| formula | symmetry | theory | remark | result |
|---|---|---|---|---|
| CrCuF6 | No. 148 | r²SCAN+U | - | volume of the unit cell (hexagonal axes) 269.5 Å³; number of formula units Z 3; volume per atom 11.23 Å³ |
| PdCo3Fe4 | No. 65 | MACE-MPA-0 (machine-learned potential) | - | cell volume 196.3 Å³; number of atoms in the cell 16; volume per atom 12.27 Å³ |
| Ni2Hf2GeTe5 | R-3m | r²SCAN+rVV10 | - | unit-cell volume (hexagonal axes, 60 atoms) 1469 Å³ |
| PdNbO4 | C2/c | r²SCAN | - | volume of the unit cell 608.6 Å³; number of atoms in the cell 48 |
| rock-salt SnSe | Fm-3m | PET-MAD-S 1.6 (machine-learned potential) | - | unit cell volume 219.2 Å³; number of atoms in the cell 8 |
| NbPuO4 | No. 15 | r²SCAN | - | cell volume 315.4 Å³; number of formula units Z 4 |
| Zn2Cd2SSe2Te | P1 | PET-OMat-S (machine-learned potential) | - | unit cell volume 216.6 Å³; number of formula units Z 1 |
| Al2Zr4CO | No. 162 | GGA-PBEsol | - | volume of the unit cell (24 atoms) 392.2 Å³; volume per atom 16.34 Å³ |
| CsMn4AsS3 | Cmcm | HSE | - | cell volume (Z = 4) 901.4 Å³ |
| Ag4Ni3Ir | No. 160 | r²SCAN | doubtful | cell volume (hexagonal axes, Z = 3) 346.4 Å³ |
| Ga6Sc2Y | No. 191 | r²SCAN | - | unit cell volume (Z = 1) 166.7 Å³; volume per atom 18.52 Å³ |
| ordered In0.5Al0.5N | No. 156 | GGA-PBE | - | unit cell volume (4 atoms) 53.50 Å³ |
| In2Ba | No. 74 | r²SCAN | - | unit cell volume (12 atoms) 391.3 Å³ |
| KS (dipotassium disulfide) | No. 189 | PET-OMat-S (machine-learned potential) | - | unit cell volume (12 atoms) 377.7 Å³ |
| Sb2TeSe2 | P21/m | r²SCAN+rVV10 | - | conventional cell volume 304.0 Å³; number of atoms in the cell 10 |
| AgAu3 | No. 65 | GGA-PBEsol | - | volume of the unit cell 135.2 Å³; number of formula units Z 2 |